SrGeTe2 [P4/mmm, #123] / PBEsol / unit cell volume (Z = 1): 125.6 Å³
ordered HgAs1.5P0.5 [Pc, #7] / PBEsol / unit cell volume: 310.8 Å³ / number of atoms in the cell: 12